rev-vdW-DF2 predicts that RuNi3InSi7 in Amm2 (middle pair) (remark: doubtful: it includes the strain energy of another functional's geometry) has an interaction energy of the pair (negative for attraction) of -0.135 eV.
r2SCAN meta-GGA predicts that TaSc2Mg3N6 in C2/m has a nearest neighbours (Ta–N) of 2.10 Å, a nearest neighbours (Sc–N) of 2.20 Å and a nearest neighbours (Mg–N) of 2.21 Å.
r2SCAN meta-GGA predicts that Sc3NaCs2F12 in R-3m has an electrons per atom (filled shells, Cs 5p) of 6.0, a band centre from the valence band top (filled shells, Cs 5p) of -4.58 eV, an electrons per atom (filled shells, Sc 3d) of 1.0, a band centre from the valence band top (filled shells, Sc 3d) of -2.16 eV, an electrons per atom (filled shells, F 2p) of 5.6 and a band centre from the valence band top (filled shells, F 2p) of -1.28 eV.
rVV10 predicts that an ultrathin sheet of PtMn3S8 in R-3m (2-layer-thick film) has a surface ionization energy of 6.10 eV.
WC predicts that In2Zr6N in Fm-3m has a formation energy of -0.64 eV/atom.
DFT (PBEsol) gives a (001)-oriented Be3Co4B surface in P4/mmm a surface energy of 2.95 J/m2.
r2SCAN meta-GGA gives Zn3La2 in Cmcm a mean Bader basin volume (La) of 25.9 Å³ and a mean Bader basin volume (Zn) of 23.3 Å³.
r2SCAN meta-GGA gives Ba2MoO5 in Pna21 a highest phonon frequency of 833 cm-1, a highest longitudinal phonon frequency at gamma of 833 cm-1, a mean phonon frequency of 305 cm-1, a Debye temperature of the mean phonon frequency of 586 K, a widest phonon gap of 54 cm-1 and a zero point energy of 56.8 meV/atom.
r2SCAN meta-GGA gives Ni5PtZn6 in Cmmm a resistivity times mean free path along worst axis of 14.8 ×10⁻¹⁶ Ω m².
r2SCAN meta-GGA predicts that InIr2Mg8 in Cm has a permittivity at 633 nm (ε1) of -8.4 and a permittivity at 633 nm (ε2) of 18.
r2SCAN+rVV10 predicts that C10H15N5O4 in P21 has an elastic constant (C11) of 25.5 GPa, an elastic constant (C12) of 14.3 GPa, an elastic constant (C13) of 20.1 GPa, an elastic constant (C22) of 35.4 GPa, an elastic constant (C23) of 15.1 GPa and an elastic constant (C33) of 31.6 GPa.
r2SCAN with HSE06 band edges gives W on Nb's site in Cu6TaNbSe8 in F-43m (in the growth that favours it most) (remark: further charges may be stable) a formation energy with Fermi level at valence band top (charge +1) of -0.92 eV and a formation energy with Fermi level at valence band top (charge -1) of 2.81 eV.
r2SCAN meta-GGA predicts that IrLi6NaO6 in C2/m has a sizes of spin moments (with spin-orbit coupling, Ir) of 0.77 μB.
PBEsol with spin–orbit coupling gives Al3PtCa3Ge2 in P-62m a highest phonon energy of 42 meV.
DFT (PBEsol) gives LaCoGa5 in P4/mmm a density of states within about 0.2 eV of the Fermi level of 0.334 states/eV per atom, a shear modulus (Hill average) of 56.31 GPa, a Young's modulus (Hill average) of 139.5 GPa, an elastic constant C11 of 171.5 GPa, an elastic constant C12 of 43.53 GPa and an elastic constant C13 of 49.92 GPa.
DFT-LDA gives an ultrathin sheet of MnGeS4 in C2/m (2-layer-thick film) a cleavage energy of 0.34 J/m2.
HSE06 hybrid DFT predicts that CdAsP in P4122 has a calculated band gap of 1.17 eV.
r2SCAN meta-GGA predicts that a (001)-oriented GaTi3N surface in Cmcm (TiGa termination above Ti and, on the other side, Ti termination above N) has a mean surface energy of 2.25 J/m² and a mean tensile surface stress averaged over directions of 3.1 N/m.
r2SCAN with HSE06 band edges predicts that Zr_Bi in Bi2O3 in P21/c (4e (0.07, 0.13, 0.16), under optimal growth conditions for forming this defect) has a formation energy with Fermi level in mid gap of 0.75 eV.
r2SCAN+rVV10 gives AgYSrTe2S in Cmcm (300 K) a lattice thermal conductivity (a) of 2.3 W/(m K), a lattice thermal conductivity (b) of 1.4 W/(m K) and a lattice thermal conductivity (c) of 1.5 W/(m K).
r2SCAN meta-GGA gives a (110)-oriented MnYb2S4 surface in Fd-3m (YbS1.5 (out of YbS2) termination above YbMnS2) a work function of 5.03 eV.
r2SCAN meta-GGA predicts that SnMg16La2 in R3m has a mean Bader basin volume (La) of 30.4 Å³, a mean Bader basin volume (Mg) of 14.7 Å³ and a mean Bader basin volume (Sn) of 48.4 Å³.
PET-OMat-S+D3(BJ) (machine-learned potential) gives CuAsSeTe in R-3m (remark: without LO-TO splitting) a highest zone-center phonon of 204 cm-1.
r2SCAN+U+rVV10 predicts that CdCl2-type NiCl2 in R-3m has a quadrupole coupling size (Cl) of 6.14 MHz and a highest NQR line (Cl) of 3.07 MHz.
r2SCAN with HSE06 band edges predicts that Mg_La in Zr3La4O12 in P1 (lattice site 1a (0.56 0.09 0.26), growth environment most favourable for its incorporation) (remark: further charges may be stable) has a formation energy with Fermi level at valence band top (charge +1) of 1.54 eV, a formation energy with Fermi level at valence band top (charge 0) of 2.52 eV and a formation energy with Fermi level at valence band top (charge -1) of 3.51 eV.
r2SCAN+U gives VFeO3 in R32 (remark: the magnetic order is undecided) a magnetic moment of 0.60 μB/atom. Measurements on VFeO3 (phase not stated) find a saturation moment per atom of 0.03 μB (4.2 K, at 11 kG, weak net moment, vibrating coil magnetometer).
HSE06 with spin–orbit coupling gives electrons as charge carriers in CoTaGe in Pnma a Seebeck coefficient at 900 K (doping 1e+18 per cm³) of 5 μV/K, a Seebeck coefficient at 900 K (doping 1e+19 per cm³) of 4 μV/K, a Seebeck coefficient at 900 K (doping 1e+20 per cm³) of 3 μV/K and a Seebeck coefficient at 900 K (doping 1e+21 per cm³) of -16 μV/K.
r2SCAN+rVV10 gives Np3YRb4Se8 in R-3m a cohesive energy of 4.61 eV/atom and a density of 5.83 g/cm³.
r2SCAN+rVV10 shifted to the HSE06 gap predicts that AgS2 in C2/m has a calculated onset above band gap of 0.82 eV, an onset of direct absorption at 10 per μm of 1.25 eV and an efficiency of an ideal solar cell 0.5 μm thick by direct absorption of 2.0 %.
r2SCAN meta-GGA predicts that RbK3Ge2As4 in Cm has a volume of 31.7 Å³/atom.
r2SCAN+U+rVV10 gives MnCuKCl6 in C2 a hole mass (along b) of 9.6 m_e, a hole mass (at 2° from the normal to the bc plane) of 12 m_e and a hole mass (at 2° from c) of 38 m_e.
r2SCAN+rVV10 gives UP2O6F2 in P-3m1 an energy above hull of 0.0 meV/atom, a cohesive energy of 5.83 eV/atom, a density of 4.79 g/cm³ and a formation energy with spin-orbit coupling of -2.928 eV/atom.